Calculated properties

At the DFT (r2SCAN) level, Ba6NiAgAu2 (R3, no. 146) shows an E_above_hull of 76 meV per atom, a crystal binding energy relative to isolated atoms of 2.98 eV per atom, a total density of states (TDOS) at EF of 0.65 per eV per atom, a γ_band of 15.2 mJ/(mol K²), a calculated density of 5.36 g/cm³ and a ΔHf (incl. SOC) of -0.315 eV per atom.